{"compound": "TlSbO4", "space_group": "Cmmm, #65", "method": "r2SCAN shifted to the HSE06 gap", "theoretical energy difference ΔE (absorption onset minus band gap) [eV]": 0.81, "photon energy at which the direct absorption coefficient reaches 10 μm⁻¹ [eV]": 2.99, "direct absorption coefficient at 589 nm [per μm]": 1.9, "ideal solar cell efficiency η (thickness L = 0.5 μm, direct absorption) [%]": 17.7}